crystal  symmetry  case  method  remark  result
Ba3CaAu  Pm-3m  -  GGA-PBEsol  without LO-TO splitting  highest optical phonon frequency at Γ 115 1/cm
NbAsP  C2/m  -  r²SCAN  -  compression modulus 145 GPa
LuCuO2  R-3m  -  r²SCAN  -  convex hull distance ΔE_hull 31 meV/atom; cohesive energy per atom 6.05 eV per atom; ρ_calc 7.76 g/cc
ThCo2Si2  I4/mmm  -  r²SCAN  -  on-site magnetic moment m_Th -0.04 μ_B; on-site magnetic moment m_Co 0.82 μ_B
CaIrPN  P4/nmm  -  r²SCAN  -  compression modulus 158 GPa
NdTe(100) grown on InAs(110)  -  -  r2SCAN+rVV10  this method failed a lab check: work of separation  work of separation (WoS) 0.86 J/m2
orthorhombic nickel monosilicide  -  Au–vacancy pair moving on the Ni sublattice  r²SCAN  -  barrier to migration in the [0 1 0] direction 2.58 eV; highest transition-state energy among solute hops 1.59 eV; upper-bound migration barrier for 3D percolation 2.59 eV
YBi2O4Br  P4/mmm  -  r²SCAN  -  V_zz at the O nucleus 6.49 ×10²¹ V/m²; O quadrupolar asymmetry parameter η_Q 0.90; O quadrupolar coupling constant C_Q (absolute value) 4.02 MHz; position of the highest-frequency peak in the oxygen NQR spectrum 1.08 MHz; V_zz at the Br nucleus 4.06 ×10²¹ V/m²; Br quadrupolar asymmetry parameter η_Q 0.00